crystal, space group, case, theory, remark, result, lab value
La₃Au₂Sn₂, No. 12, -, DFT (r2SCAN), -, unscreened Drude plasma energy 2.59 eV; lowest unscreened intraband plasma energy over electric-field directions 2.12 eV; first (lowest) plasmon energy 12.09 eV; solar-weighted absorptance of an optically thick sample 49 %; light transmittance τv of a 10 nm layer 33 %; spectral width of the hyperbolic regime 0.00 eV, -
Ba₂Cu₂S₃, No. 12, (20-1) surface plane, DFT (r2SCAN), -, γ_surf 0.35 J/m², -
BaZn₃ScGaO₇, No. 186, -, DFT (r2SCAN), -, ⟨V_Bader⟩(Ba) 24.3 Å^3; ⟨V_Bader⟩(Zn) 10.2 Å^3; ⟨V_Bader⟩(Sc) 8.5 Å^3; ⟨V_Bader⟩(Ga) 8.5 Å^3; ⟨V_Bader⟩(O) 13.7 Å^3, -
ZrSnPt6, Fm-3m, -, DFT-PBEsol, -, E_form -0.70 eV/atom, -
Ir2Si, Fm-3m, spin-orbit: if heavy, "the bands' velocities (r2SCAN, with PBEsol's spin-orbit correction)", -, "r²SCAN intraband plasma frequency with spin-orbit coupling correction, if any 8.29 eV", -
SnCdS₂, No. 156, using the SnHgS₂ cell parameters, N12-SX, -, calculated Eg 0.00 eV, -
Ba₂LaAcO₄Br₂, No. 38, -, TASK, -, calculated Eg 5.44 eV, -
TaV₂MoO₆, No. 146, -, MS1, doubtful, E_form -2.33 eV/atom, -
BaPt₂Ga₅, No. 71, -, DFT (r2SCAN), -, ε1 at 633 nm -11; imaginary part of the dielectric constant at a wavelength of 633 nm 24, -
YVO4, I41/amd, -, hybrid DFT (HSE06), -, calculated Eg 4.44 eV, "band gap = 3.7 eV (phosphor host, Eu activated)"
LuCuO₂, No. 166, -, DFT-PBEsol, -, electron effective mass 0.65 m0, -
LaZrSe₃, No. 63, -, r2SCAN+rVV10, -, calculated Eg 0.00 eV, -